Simulation summary

* PtRhVZn in P4mm, #99: r2SCAN meta-GGA average spin moment per V atom including induced moments 1.09 μ_B
* B2MnO6Si in R-3, #148: r2SCAN+U average spin moment per Mn atom including induced moments 5 μ_B
* CF2GdKO3 in Fddd, #70: r2SCAN meta-GGA average spin moment per Gd atom including induced moments 7 μ_B
* MgVB4 in P6/mmm: r2SCAN meta-GGA (remark: The state that began with all its spins parallel has moments of quite other sizes, and lies 41 meV per spin above this order in r2SCAN, which is far less than in the model. So its spins don't follow the model, and none of these values can be relied on) average spin moment per V atom including induced moments 0.93 μ_B